Calculated properties

PET-MAD-S 1.6 (machine-learned potential) run on PbTe₂ (100) surface in I4/mcm, tetragonal, 13.8 Å film finished: γ_surf = 0.29 J/m2
r2SCAN + spin-orbit coupling run on HoCuGe in P63/mmc, electrons (remark: The undoped crystal's own electrons and holes change the coefficient by 10 μV/K or more up to 10²¹ per cm³ at 300 K, up to 10²¹ at 600 K and up to 10²¹ at 900 K, and the second set's often at heavier doping and lower temperature too. Those values hang on the overlap, and on giving electrons and holes the same relaxation time. r2SCAN can close a real gap. In the DFT code and without spin-orbit coupling, HSE06 gives these bands no gap) finished: maximum power factor divided by relaxation time at 300 K = 4.1 ×10¹⁰ W/(m K² s), maximum power factor divided by relaxation time at 600 K = 16 ×10¹⁰ W/(m K² s), maximum power factor divided by relaxation time at 900 K = 29 ×10¹⁰ W/(m K² s)
r2SCAN run on Hf₂Ag in I4/mmm, tetragonal finished: electron–phonon coupling constant λ = 0.20, Σλ_ν/λ for the three lowest phonon branches (ν = 1–3) = 56 %, SC transition temperature (Tc) = 0.00 K, anisotropic Tc = 0.00 K, electronic specific heat coefficient γ including electron-phonon enhancement = 3.2 mJ/(K² mol of formula units), electronic density of states N(EF) for both spin directions = 0.37 per eV per atom
PBEsol run on MgPd₄Sn₂ (0001) surface in R3̄m, rhombohedral, 21.7 Å film finished: electronic density of states near the Fermi level (within about 0.2 eV) = 0.457 states/eV per atom
r2SCAN run on BaSrAm₂O₆ in P2₁/m, monoclinic finished: Ba 5p orbital occupancy per atom = 5.9, Ba 5p-band center vs. VBM (occupied states) = -11.95 eV, Am 6d orbital occupancy per atom = 1.4, Am 6d-band center vs. VBM (occupied states) = -3.78 eV, Am 5f orbital occupancy per atom = 5.9, Am 5f-band center vs. VBM (occupied states) = -1.32 eV
HSEsol run on Mg₂Ge₃O₈ in C2/m, monoclinic finished: formation energy from the elements = -2.17 eV atom⁻¹
HSE06 + spin-orbit coupling run on Cu₂CdGeTe₂S₂ in Fmm2, orthorhombic, hole carriers finished: maximum power factor divided by relaxation time at 300 K = 16 ×10¹⁰ W/(m K² s), maximum power factor divided by relaxation time at 600 K = 42 ×10¹⁰ W/(m K² s), maximum power factor divided by relaxation time at 900 K = 63 ×10¹⁰ W/(m K² s)
r2SCAN+U shifted to the HSE06 gap run on Mn2AsPO7 in Cm finished: optical absorption edge at 1 μm⁻¹ (direct transitions only) = 4.93 eV, calculated absorption threshold measured from the band-gap energy = 0.67 eV, optical absorption edge at 10 μm⁻¹ (direct transitions only) = 5.57 eV, 589 nm absorption coefficient due to k-conserving transitions = 0.00 per μm, ideal solar cell efficiency for a 0.5 μm thick absorber with direct absorption only = 0.0 %
HSE06 + spin-orbit coupling run on junction between InAs₁₋ₓSbₓ (x = 0.375) and InP₁₋ₓSbₓ (x = 0.625), pseudomorphic on InAs₀.₆₂₅Sb₀.₃₇₅(001) (remark: a layer has next to no gap) finished: valence band discontinuity ΔEv (positive if higher in InAs₀.₆₂₅Sb₀.₃₇₅) = -0.067 eV
SevenNet-l3i5 (machine-learned potential) run on Ta₅Sb in P6̄2m, hexagonal (remark: doubtful: the cell is unstable against strain in DFT) finished: G_Hill = 21.15 GPa, VRH Young's modulus = 61.07 GPa, Poisson's ratio (Hill) = 0.444, longitudinal sound velocity vl (polycrystalline) = 3.723 km/s, polycrystalline shear wave velocity = 1.185 km/s, θD^el = 150.9 K
r2SCAN+rVV10 run on Ni₅Ge₃(100)/KDyS₂(0001) (remark: this method failed a lab check: work of separation) finished: work of separation = 0.41 J/m2
r2SCAN+U run on Na₂CrF₄ in P2₁/c, monoclinic finished: Curie point Tc = 7.9 K, MFA critical temperature Tc = 16 K, Weiss temperature = 16 K, bandwidth of the spin-wave dispersion = 3.8 meV, spin wave stiffness parameter Dsw = 3.8 meV Å², Aex = 0.07 pJ/m [expt.: Curie-Weiss temperature 0 K]
r2SCAN run on Cu₈Au₄Ge in Pmm2, orthorhombic finished: unscreened free-electron (Drude) plasma energy = 5.71 eV, lowest unscreened intraband plasma energy over electric-field directions = 5.33 eV, Q_LSP (−ε′/ε″) at 633 nm = 1.3, fraction of incident sunlight absorbed by an opaque specimen = 22 %, light transmittance τv of a 10 nm layer = 32 %, spectral width of the indefinite-permittivity range = 0.00 eV
HSE06 run on tungstia (WO₃) in P6₃22, hexagonal, on the lattice of TeO3 finished: photon energy at which the absorption coefficient reaches 10 μm⁻¹ = 3.282 eV, reflectance R at λ = 589 nm = 23.51 %, refractive index n (λ = 589 nm) = 2.882, extinction coefficient k at 589 nm = 0.000, refractive index n (λ = 193 nm) = 1.602, extinction coefficient k at 193 nm = 2.312 [expt.: unstrained WO3 (P21/c): refractive index 2.5 (single crystal, 298 K, mean of principal indices, modified Chaulnes method)]
r2SCAN run on GaAsO4 in C2221 finished: formation energy from the elements = -1.64 eV atom⁻¹ [expt.: GaAsO4 (P3121): formation enthalpy -240.6 kcal/mol, or -1.739 eV/atom (298 K)]
MS2 run on La₆InGa in P6̄m2, hexagonal finished: calculated band gap = 0.00 eV
r2SCAN + spin-orbit coupling run on CdZnSeS in R3m, rhombohedral, hole carriers (remark: The undoped crystal's own electrons and holes change the coefficient by 10 μV/K or more up to 10¹⁸ per cm³ at 900 K, and the second set's often at heavier doping and lower temperature too. Those values hang on the gap, and on giving electrons and holes the same relaxation time. r2SCAN usually makes a gap too narrow. HSE06 gives these bands a gap of 1.49 eV) finished: thermoelectric power at 300 K and a carrier density of 1e+18 cm⁻³ = 438 uV/K, thermoelectric power at 300 K and a carrier density of 1e+19 cm⁻³ = 249 uV/K, thermoelectric power at 300 K and a carrier density of 1e+20 cm⁻³ = 112 uV/K, thermoelectric power at 300 K and a carrier density of 1e+21 cm⁻³ = 47 uV/K
r2SCAN shifted to the HSE06 gap run on Cu₃InTiSe₄ in P2₁/m, monoclinic finished: calculated absorption threshold measured from the band-gap energy = 0.38 eV, optical absorption edge at 10 μm⁻¹ (direct transitions only) = 2.43 eV, 589 nm absorption coefficient due to k-conserving transitions = 0.00 per μm, ideal solar cell efficiency for a 0.5 μm thick absorber with direct absorption only = 14.3 %
HSE12s run on BaRh₆Si₄ in P6̄m2, hexagonal, Pb replacing Si (9-fold site), 1 in 12 finished: electronic density of states near the Fermi level (within about 0.4 eV) = 0.274 states/eV per atom
r2SCAN run on Ag₃Mn₃VSe₈ in R3̄m, rhombohedral finished: saturation magnetic polarisation Js = 0.48 T, spin polarisation at the Fermi level = 99 %
r2SCAN + spin-orbit coupling run on CuSbF6 in Fm-3m (remark: The undoped crystal's own electrons and holes change the coefficient by 10 μV/K or more up to 10²¹ per cm³ at 300 K, up to 10²¹ at 600 K and up to 10²¹ at 900 K, and the second set's often at heavier doping and lower temperature too. Those values, of which some even have their sign reversed, hang on the overlap, and on giving electrons and holes the same relaxation time. r2SCAN can close a real gap. HSE06 gives these bands a gap of 0.42 eV) finished: thermopower S (undoped, T = 300 K) = -15 uV/K, thermopower S (undoped, T = 600 K) = -29 uV/K, thermopower S (undoped, T = 900 K) = -41 uV/K
r2SCAN+rVV10 with HSE06 band edges run on Cu2CdSnTe4 in I-42m, Cd on Cu's site, in the growth that favours it most finished: ΔHf (EF = E_VBM + Eg/2) = 0.40 eV
r2SCAN run on Fe₂RuPt₈ in C2/m, monoclinic finished: density of electronic states at εF = 0.79 per eV per atom
r2SCAN shifted to the HSE06 gap run on Li₂GaAlSe₄ in I4̄, tetragonal finished: refractive index in the long-wavelength limit = 2.24, electronic part of the relative permittivity (εel) = 5.03, refractive index n (λ = 589 nm) = 2.35, Δn (long-wavelength limit) = 0.014, optical anisotropy Δn (589 nm) = 0.025, Abbe number (νd) = 16